First-principles data

| Formula | Space group | Theory | Remark | K/G | Longitudinal acoustic velocity [km s⁻¹] | Shear wave velocity [km s⁻¹] | Average sound velocity [km s⁻¹] | T_Debye [K] | Theoretical minimum κL [W/(m K)] |
|---|---|---|---|---|---|---|---|---|---|
| LiYbW2O8 | P2/c | r²SCAN | - | 2.26 | 4.52 | 2.39 | 2.67 | 347 | 0.99 |
| Sr₁₃Ni₂ | P1̄ | r²SCAN | metallic, and in good metals electrons carry most of the heat | 1.64 | 2.95 | 1.71 | 1.90 | 155 | 0.27 |
| ordered YSe₀.₅S₀.₅ | R3̄m | r²SCAN | metallic, and in good metals electrons carry most of the heat | 2.03 | 5.24 | 2.86 | 3.19 | 336 | 0.76 |
| SmRu2CP | Cmcm | r²SCAN | metallic, and in good metals electrons carry most of the heat | 2.27 | 5.99 | 3.16 | 3.53 | 427 | 1.1 |